Compound, Space group, Functional, Result
MgRhIn4, I4/mcm, r2SCAN meta-GGA, rigidity modulus 20.1 GPa; Young's modulus 55.1 GPa; Poisson ratio (ν) 0.37; crystal density 7.50 g/cm3; bulk modulus 71.2 GPa; universal anisotropy factor AU 0.18
Ca3BSb, Pm-3m, r2SCAN meta-GGA, rigidity modulus 13 GPa; Young's modulus 35 GPa